First-principles data

Formula	Symmetry	Functional	Remark	Result
C₂H₄N₆O₄	P1̄, No. 2	r²SCAN+rVV10 shifted to the HSE06 gap	-	RI (long-wavelength limit) 1.78; ε_inf 3.17; RI at 589 nm 1.84; birefringence Δn at long wavelengths 0.370; birefringence at 589 nm 0.425; Abbe number 16
VRu6Si5	Cmmm	r2SCAN	-	ΔEf -0.6 eV/atom
melt-quenched amorphous In₀.₆Sn₀.₁₄W₀.₁₄Ga₀.₁₂Ox	-	r²SCAN with HSE06's shift	a learned potential made the glass	theoretical band gap energy by the Tauc method 3.100 eV; refractive index at a wavelength of 633 nm 2.080
CdPt₃O₆	Cmmm, No. 65	r2SCAN	-	one-dimensional r.m.s. amplitude of vibration of cadmium atoms at 0 K 0.036 Å; one-dimensional r.m.s. amplitude of vibration of platinum atoms at 0 K 0.024 Å; one-dimensional r.m.s. amplitude of vibration of oxygen atoms at 0 K 0.049 Å